First-principles data

According to r2SCAN+U+rVV10, linarite (PbCu(SO<sub>4</sub>)(OH)<sub>2</sub>) has an E<sub>f</sub> of -1.36 eV per atom.
According to r2SCAN+U+rVV10, rhombohedral F2 Tl1 V1 (R-3m) has an E<sub>f</sub> of -2.05 eV per atom.
According to r²SCAN, hexagonal Ga1 Mg1 Pt1 (P6<sub>3</sub>/mmc) has an E<sub>f</sub> of -0.74 eV per atom.
At the GGA-PBEsol level, Ag2CdGeS4 (I-42m) shows an E<sub>f</sub> of -0.35 eV per atom.
According to r²SCAN, tetragonal Cu3 Si1 (P4/mmm) has an E<sub>f</sub> of -0.04 eV per atom. When Cu3 Si1 (phase not stated) is measured, the formation enthalpy is -13.6 kJ/mol.
According to r²SCAN, gupeiite (Fe<sub>3</sub>Si) has an E<sub>f</sub> of -0.20 eV per atom. Experiment gives it a formation enthalpy of -93.8 kJ/mol (298 K).
At the r²SCAN level, trigonal Bi1 Ca1 F6 Li1 (P-31c) shows an E<sub>f</sub> of -3.20 eV per atom.
According to r²SCAN, orthorhombic Mo2 P1 Si1 (Pmc2<sub>1</sub>) (1:1 superlattice) has an E<sub>f</sub> of -0.43 eV per atom.
According to r²SCAN, monoclinic K3 O6 Pt1 Zn2 (C2/m) has an E<sub>f</sub> of -1.32 eV per atom.
According to WC, tetragonal As1 Au1 Ba1 Pt1 Sb1 (P4/nmm) (remark: doubtful: it includes the strain energy of another functional's geometry) has an E<sub>f</sub> of -0.73 eV per atom.
At the r2SCANh level, cubic Y<sub>2</sub>O<sub>3</sub> shows an E<sub>f</sub> of -3.89 eV per atom. Measurements on it find a formation enthalpy of -455.4 kcal/mol (cubic, 298 K).
According to r²SCAN, Cs4RbU3O12 (Im-3m) has an E<sub>f</sub> of -2.77 eV per atom.
At the HSE level, InYTe2 (R3m) shows an E<sub>f</sub> of -1.15 eV per atom.
According to r2SCAN+rVV10, monoclinic Na2 O4 U1 (P2/m) has an E<sub>f</sub> of -2.78 eV per atom. Measurements on Na2 O4 U1 (α, Pbam) find a formation enthalpy of -1897.7 kJ/mol, or -2.8098 eV/atom (298 K, recommended average of five determinations, solution calorimetry).
According to r²SCAN, tetragonal Ni17 Si7 Ti6 (I4mm) has an E<sub>f</sub> of -0.69 eV per atom.
According to r2SCAN+U, monoclinic Cu3 O5 V1 (P2<sub>1</sub>/m) has an E<sub>f</sub> of -1.32 eV per atom.
According to RPA@r2SCAN, rhombohedral C1 N1 Na1 (R3m) has an E<sub>f</sub> of -0.28 eV per atom. As measured, C1 N1 Na1 (Fm-3m) has a formation enthalpy of -22.47 kcal/mol (298 K).
According to r²SCAN, tetragonal Bi1 Pt2 Y5 (I4/mcm) has an E<sub>f</sub> of -1.02 eV per atom.
According to SCAN, tetragonal I3 Li2 Tl1 (P-4m2) has an E<sub>f</sub> of -1.25 eV per atom.
According to PET-OMat-S (machine-learned potential), orthorhombic Au1 Ru2 Sc3 (Cmmm) has an E<sub>f</sub> of -0.66 eV per atom.
According to r2SCAN+U, cubic MnZrF<sub>6</sub> has an E<sub>f</sub> of -3.64 eV per atom.
According to r²SCAN, monoclinic La1 O8 Rb1 W2 (C2/m) has an E<sub>f</sub> of -2.77 eV per atom.
According to PBE0, matlockite-type BaClF (P4/nmm) has an E<sub>f</sub> of -3.48 eV per atom.
According to r2SCAN+rVV10, hexagonal Au1 Ba1 Sb1 (P-6m2) has an E<sub>f</sub> of -1.04 eV per atom.